{"formula": "orthorhombic Ta5Rh", "sg": "Cmmm, #65", "xc": "PET-OMat-S (machine-learned potential)", "lowest optical phonon at the zone centre (negative if imaginary) [cm⁻¹]": 91.62}
{"formula": "trigonal BeHgZnS3", "sg": "P3m1, #156", "xc": "PBEsol", "lowest optical phonon at the zone centre (negative if imaginary) [cm⁻¹]": 31.10, "mean lattice thermal conductivity at 300 K [W/(m K)]": 2.191, "lattice thermal conductivity across the c axis at 300 K [W/(m K)]": 2.959, "lattice thermal conductivity along the c axis at 300 K [W/(m K)]": 0.655, "mean lattice thermal conductivity at 300 K with a single isotope of each element [W/(m K)]": 2.249}
{"formula": "PbHfO3", "sg": "R3m", "case": "at 15 GPa", "xc": "PBEsol", "lowest optical phonon at the zone centre (negative if imaginary) [cm⁻¹]": 64.47}
{"formula": "V4MoSi3C8", "sg": "P3m1", "xc": "PET-OMat-S (machine-learned potential)", "lowest optical phonon at the zone centre (negative if imaginary) [cm⁻¹]": 47.50}
{"formula": "La2Ni2GaAs", "sg": "P-6m2", "xc": "SevenNet-l3i5 (machine-learned potential)", "lowest optical phonon at the zone centre (negative if imaginary) [cm⁻¹]": 45.92}
{"formula": "orthorhombic PtPd2", "sg": "Cmcm, #63", "case": "under uniaxial strain of -4.5% in the [001] direction", "xc": "EAM (force field)", "lowest optical phonon at the zone centre (negative if imaginary) [cm⁻¹]": 86.33}
{"formula": "Na3NbS2Se2", "sg": "Fmm2", "xc": "HSE06", "lowest optical phonon at the zone centre (negative if imaginary) [cm⁻¹]": 47.27}
{"formula": "AgSi2P3", "sg": "Imm2", "xc": "PET-OMat-S+D3(BJ) (machine-learned potential)", "lowest optical phonon at the zone centre (negative if imaginary) [cm⁻¹]": 60.40}
{"formula": "TiCo2Ge", "sg": "Fm-3m", "xc": "r2SCAN", "lowest optical phonon at the zone centre (negative if imaginary) [cm⁻¹]": 219.2}
{"formula": "orthorhombic Ni3Cu2Ga", "sg": "Cmmm, #65", "xc": "MACE-MPA-0 (machine-learned potential)", "lowest optical phonon at the zone centre (negative if imaginary) [cm⁻¹]": 122.8}
{"formula": "orthorhombic La3SnN", "sg": "Imm2, #44", "xc": "MACE-MPA-0 (machine-learned potential)", "lowest optical phonon at the zone centre (negative if imaginary) [cm⁻¹]": 45.58}
{"formula": "rhombohedral BeHg2Zn2Te5", "sg": "R3m, #160", "xc": "PBEsol", "lowest optical phonon at the zone centre (negative if imaginary) [cm⁻¹]": 17.10}
{"formula": "Nb3As", "sg": "Pm-3n", "xc": "HSE06", "lowest optical phonon at the zone centre (negative if imaginary) [cm⁻¹]": 129.8}
{"formula": "monoclinic Si3C2", "sg": "Cm, #8", "xc": "MEAM (force field)", "remark": "doubtful: it relaxed to a cell whose proportions differ from the given one's by over 8%", "lowest optical phonon at the zone centre (negative if imaginary) [cm⁻¹]": -224.1}
{"formula": "Ba2AlNbO6", "sg": "Fm-3m", "case": "at 6 GPa", "xc": "r2SCAN", "lowest optical phonon at the zone centre (negative if imaginary) [cm⁻¹]": 147.0, "mean electronic relative permittivity": 4.546, "long-wavelength refractive index (mean over directions)": 2.132, "birefringence (extraordinary less ordinary index)": 0.000}
{"formula": "ScMn5", "sg": "F-43m", "xc": "PBEsol", "remark": "not the ground state", "lowest optical phonon at the zone centre (negative if imaginary) [cm⁻¹]": 142.4}